Calculated properties

[r2SCAN+SOC] alpha-zinc pyrovanadate, valence-band holes: thermopower at 600 K for a doping level of 1e+18 cm⁻³ = 724 uV/K, thermopower at 600 K for a doping level of 1e+19 cm⁻³ = 526 uV/K, thermopower at 600 K for a doping level of 1e+20 cm⁻³ = 328 uV/K, thermopower at 600 K for a doping level of 1e+21 cm⁻³ = 135 uV/K
[r2SCAN+U] Mn7Fe16O32 (P-1): magnetic moment per atom = 0.78 Bohr magnetons per atom
[r2SCAN+SOC] FrB₃H₈ (Cmcm): magnitude of the valence-band spin splitting = 0.00 meV, coefficient α of the SOC-induced valence-band spin splitting = 0.00 eV Å, energy separation of the spin-split conduction bands = 0.00 meV, conduction-band spin-splitting coefficient α = 0.00 eV Å
[r²SCAN] Hg₂AgAcF₈ (I4̄m2): occupation n_4d per Ag atom = 10, occupied Ag 4d band center relative to the valence band maximum = -0.38 eV, occupation n_5d per Hg atom = 9.9, occupied Hg 5d band center relative to the valence band maximum = -5.04 eV, occupation n_6d per Ac atom = 0.9, occupied Ac 6d band center relative to the valence band maximum = -4.28 eV
[r2SCAN+rVV10] amorphous Si84Al10Mg6 oxide (remark: a learned potential made the glass): harmonic specific heat at 500 K = 0.979 kJ/(kg K), harmonic specific heat at 600 K = 1.04 kJ/(kg K)
[r²SCAN] ZrSiO₄ (zirconium(IV) silicate) (I4₁/amd), vacancy-P pair (V_O–P_Si): metastable (+3/+2) defect level above the top of the valence band = 2.03 eV, metastable (+2/+1) defect level above the top of the valence band = 0.96 eV, metastable (−1/−2) defect level above the top of the valence band = 4.76 eV, metastable (−2/−3) defect level above the top of the valence band = 4.78 eV
[r2SCAN+rVV10 with HSE06 band edges] zinc-blende cadmium(II) telluride (F4̄3m), Cd antisite on the Te site, at the allowed chemical potentials that minimize its formation energy (remark: further charges may be stable): formation energy at the VBM for charge state +2 = 0.39 eV, formation energy at the VBM for charge state +1 = 1.27 eV, formation energy at the VBM for charge state 0 = 2.12 eV, formation energy at the VBM for charge state -1 = 3.74 eV, formation energy at the VBM for charge state -2 = 5.60 eV
[r²SCAN] Hf3TiZn2 (P4mm): DOS at the Fermi level (SOC included) = 0.75 per eV per atom, atomisation energy per atom including spin-orbit effects = 4.46 eV/atom
[GGA-PBEsol] Ta₃ScC₄ (R3̄m): magnetic moment per atom = 0.00 Bohr magnetons per atom
[r²SCAN] Hf2Pt9Bi (P4/mmm): size of the Bi NMR quadrupolar coupling C_Q = 206 MHz, highest Bi NQR frequency = 34.4 MHz
[r2SCAN shifted to the HSE06 gap] CuAgSr₂F₈ (P1̄): E_onset (direct absorption, α = 1/μm) = 3.63 eV, calculated absorption threshold measured from the band-gap energy = 0.55 eV, E_onset (direct absorption, α = 10/μm) = 5.55 eV, linear absorption coefficient (direct transitions, 589 nm) = 0.00 per μm, ideal solar cell efficiency η (thickness L = 0.5 μm, direct absorption) = 0.2 %
[r2SCAN+rVV10] In₂O₃(110) (bixbyite type)/TiAl(101) interface (remark: the interface didn't stay intact): interfacial spacing d = 0.61 Å